Calculated properties

formula & space group & functional & total spin moment [μB/formula unit] \\
\hline
CsLiCl2 & P-4m2 & r²SCAN+rVV10 & 0.00 \\
Y6Ge17 & P-62m & r2SCAN & 0.00 \\
Th7B2C3 & No. 6 & r2SCAN & 0.00 \\
ScLiSe2 & No. 141 & r2SCAN & 0.00 \\